Calculated properties

Compound & Space group & Theory & Result \\
\hline
Ti9Se2 & Pbam & SevenNet-0 (machine-learned potential) & cell volume (22 atoms) 366.5 Å³ \\
SrZn$_4$O$_5$ & P3m1 & r2SCAN+rVV10 & cell volume V (Z = 2) 265.2 Å³ \\
Sc3TiO6 & Ia-3 & r²SCAN & volume of the unit cell 931.2 Å³; number of formula units Z 8 \\
SrCaAg$_2$P$_2$ & P$\bar{3}$m1 & LDA & unit cell volume 124.7 Å³; number of formula units Z 1 \\
HgZnGaP$_2$ & P2/m & LDA & cell volume 89.13 Å³; number of formula units Z 1; volume per atom 17.83 Å³ \\
NbSi & Cmmm & r²SCAN & volume of the conventional unit cell 62.75 Å³; number of formula units Z 2 \\
La$_2$CuAlO$_6$ & R$\bar{3}$ & r²SCAN & conventional cell volume (hexagonal axes, Z = 3) 339.0 Å³ \\
Al$_5$Se$_8$ & R$\bar{3}$m & r2SCAN+rVV10 & unit cell volume (hexagonal axes) 848.2 Å³; number of atoms in the cell 39 \\